Simulation summary

HfGeTe3 (Pnma)
functional: hybrid DFT (HSE06)
total spin moment: 0.00 μB/formula unit

Rb2AsP2 (Fmmm)
functional: r2SCAN+rVV10
total spin moment: 0.00 μB/formula unit

KNdSe2 (#166)
functional: DFT (LDA)
remark: another spin order may be lower
total spin moment: 3.0 μB/formula unit

TlNiPtO4 (#74)
functional: r2SCAN+U
total spin moment: 1.44 μB/formula unit

La2Fe4AsPN2 (#38)
functional: DFT (r2SCAN)
remark: another spin order may be lower
total spin moment: 12.52 μB/formula unit

Hf3VSe8 (#166)
functional: rev-vdW-DF2+SOC
remark: doubtful
total spin moment: 1.15 μB/formula unit

Fe2Ni2ZnB4 (Immm)
functional: DFT (r2SCAN)
total spin moment: 3.93 μB/formula unit

Mn2Ti3GaS8 (#166)
functional: DFT-PBEsol
remark: not the ground state
total spin moment: 8.40 μB/formula unit

Sr2ZnSi2 (#12)
functional: DFT (r2SCAN)
total spin moment: 0.3 μB/formula unit

PuSb (plutonium monoantimonide) (#123)
functional: PBEsol+SOC
remark: other calculations of this phase find no net moment
total spin moment: 5.38 μB/formula unit

InN (indium nitride) (#129)
functional: r2SCAN+rVV10
total spin moment: 0.00 μB/formula unit

Gd3Mn2Ge3 (#63)
functional: PBE+U
remark: another spin order may be lower
total spin moment: 15.41 μB/formula unit